Calculated properties

Task: estimate the r2SCAN result for AlB2-type VB2 in P6/mmm.
Answer: magnetic moment 0.00 μB per formula unit